Within r2SCAN+rVV10, MnNiAs (Pnma) is found to have a magnetic moment of 3.98 μB/formula unit.
Within r2SCAN, Sc2SiTe (P63/mmc) is found to have a magnetic moment of 0.00 μB per formula unit.
Within r2SCAN, ReAlSi (Ibam) is found to have a total magnetic moment per formula unit of 0.00 μB.
Within HSE06, cubic Laves phase GdIr2 is found to have a total magnetic moment of 7.1 μB/formula unit.
Within r2SCAN+rVV10, In4SeS3 (Pmn21) is found to have a magnetic moment of 0.00 μB per formula unit.
CoCu2 (P-3m1) was studied in revPBE, where its magnetic moment equals 1.64 μB/formula unit.
Within HSE06, Zn4OTe3 (P-43m) is found to have a net magnetic moment of 0.00 μB/formula unit.
CaFe2P2 (I4/mmm) was studied in PBEsol, where its magnetic moment equals 0.00 μB per formula unit.
Ni6ZnPb (P-6m2) was studied in PBEsol (remark: another spin order may be lower), where its magnetic moment equals 0.96 μB per formula unit.
CaOs2O6 (Pnma) was studied in r2SCANh, where its magnetic moment equals 0.00 μB/formula unit.
Within PBE, Zr2V3Fe (R-3m) is found to have a total spin moment of 0.00 μB per formula unit.
Within r2SCAN+rVV10, CsBiCdTe3 (Cmcm) is found to have a total spin moment of 0.00 μB/formula unit.
Within HSEsol, NaFeSe2 (C2221) is found to have a total magnetic moment of 0.00 μB/formula unit.
LaMn4Ga8 (I4/mmm) was studied in r2SCAN, where its net moment per formula unit equals 0.00 μB.
Mn3SeO6 (R-3) was studied in TPSS (remark: another spin order may be lower), where its magnetic moment per formula unit equals 13.0 μB.
Within r2SCAN, B23C18N23 (Cm) is found to have a net moment per formula unit of 0.00 μB.
Ba2Mn2Be2As2Te3 (I-4m2) was studied in r2SCAN+rVV10, where its magnetic moment equals 0.00 μB/formula unit.
Within r2SCAN, WMo2VS8 (P3m1) (remark: another spin order may be lower) is found to have a magnetic moment of 0.92 μB/formula unit.
KBaAu2 (Fm-3m) was studied in PBEsol, where its total spin moment per formula unit equals 0.00 μB.
FER-type zeolite silica (Immm) was studied in r2SCAN, where its magnetic moment equals 0.00 μB/formula unit.
NaV2F6 (P-31m) was studied in r2SCAN+rVV10 (remark: the magnetic order is undecided), where its total magnetic moment equals 5.00 μB/formula unit.
Mg2Ga2PN5 (Cc) was studied in r2SCAN+rVV10, where its total magnetic moment equals 0.00 μB per formula unit.
Within r2SCAN, LaRh2Zn2 (P4/nmm) is found to have a total spin moment of 0.00 μB per formula unit.
Within HSE06+D3, CdGa2S4 (cadmium thiogallate) (P-4m2) is found to have a total spin moment of 0.00 μB/formula unit.
Within r2SCAN, Zn3In2O6 (P1) is found to have a magnetic moment per formula unit of 0.00 μB.
AlP (Ima2) was studied in r2SCAN, where its net magnetic moment equals 0.00 μB/formula unit.
Within PBE0, AuSbF6 (P-1) is found to have a net moment per formula unit of 0.00 μB.
Within mTASK, FeCo2Ni5 (Cmmm) (remark: another spin order may be lower) is found to have a net magnetic moment per f.u. of 10.79 Bohr magnetons.
Within r2SCAN+rVV10, Ba3Ce2UP6 (C2/m) is found to have a magnetic moment per formula unit of 0.00 μB.
Within r2SCAN+rVV10, RbNbBr6 (I-4) is found to have a magnetic moment of 0.00 μB/formula unit.
Within r2SCAN, Pb7Ni8InI8O48 (P1) (remark: the magnetic order is undecided) is found to have a net magnetic moment of 7.00 μB/formula unit.
Na2TeO4 (sodium tellurate) (Pbcn) was studied in revTPSS, where its magnetic moment equals 0.00 μB per formula unit.